compound, space group, case, method, average Mössbauer isomer shift (IS) referenced to CaSnO3 or SnO2 [mm/s]
CrSnSe2, P1, 119Sn Mössbauer spectrum, r²SCAN, 3.36
FeNbSn2, "I4mm, no. 107", recoil-free γ-ray resonance absorption by tin-119, r²SCAN, 1.89